DFT results

[MACE-MPA-0 (machine-learned potential)] LiAgSn (P63/mmc): volume of the unit cell (Z = 2) = 120.2 Å³, volume per atom = 20.04 Å³
[rev-vdW-DF2] 1T-tantalum diselenide: unit cell volume (3 atoms) = 65.34 Å³, volume per atom = 21.78 Å³
[DFT (PBEsol)] EuGe2-type barium disilicide: cell volume V = 73.25 Å³, number of formula units Z = 1, volume per atom = 24.42 Å³
[SG4] Ga4N2PAs (Pm): volume of the conventional unit cell = 127.7 Å³, number of atoms in the cell = 8, volume per atom = 15.96 Å³
[HSE06 hybrid DFT] Li4MgO3 (P2/c): cell volume V (Z = 4) = 295.4 Å³
[DFT (PBEsol)] Pt4NiCu5 (C2/m): cell volume (Z = 2) = 256.9 Å³
[r2SCAN+U+rVV10] bonattite (CuSO4·3H2O): unit cell volume = 515.4 Å³, number of formula units Z = 4, volume per atom = 8.590 Å³
[r2SCAN meta-GGA] Ag3Pd2Sn (C2): unit cell volume = 204.9 Å³, number of atoms in the cell = 12, volume per atom = 17.07 Å³
[DFT (PBEsol)] LiRh (P-6m2): volume of the conventional unit cell (Z = 1) = 26.24 Å³
[r2SCAN meta-GGA] ScAg6Al6 (Immm): unit cell volume = 441.0 Å³, number of atoms in the cell = 26, volume per atom = 16.96 Å³
[r2SCAN meta-GGA] Sc2Al (P6_3/mmc): unit cell volume (6 atoms) = 127.8 Å³, volume per atom = 21.31 Å³
[r2SCAN meta-GGA] chalcopyrite cadmium tin phosphide: volume of the conventional unit cell (16 atoms) = 407.7 Å³
[r2SCAN+U+rVV10] bismuth tetratitanate (C2/c): cell volume (68 atoms) = 829.6 Å³
[PET-OMat-S (machine-learned potential)] AuCu2Sn4 (R-3m): cell volume (hexagonal axes, 21 atoms) = 461.1 Å³, volume per atom = 21.96 Å³
[r2SCAN meta-GGA] Ti2Ni21B6 (Fm-3m): volume of the unit cell = 1121 Å³, number of formula units Z = 4
[optB86b-vdW] L12-ordered Mn3Ir: conventional cell volume = 48.76 Å³, number of formula units Z = 1